DFT results

With r²SCAN, we obtain for BeAgAuGeS4 (space group I-4) a unit cell volume (16 atoms) of 313.5 Å³. Calculations on CuY2ScN (space group P4/mmm) with r2SCAN+D3(BJ)-ATM yield a unit cell volume (5 atoms) of 97.63 Å³ and a volume per atom of 19.53 Å³. With r²SCAN, we obtain for IrIn5 (space group Pmma) a volume of the conventional unit cell of 273.8 Å³, a number of formula units Z of 2 and a volume per atom of 22.82 Å³. With rev-vdW-DF2, we obtain for BaAgSeF (space group P4/nmm) a unit-cell volume (8 atoms) of 177.0 Å³.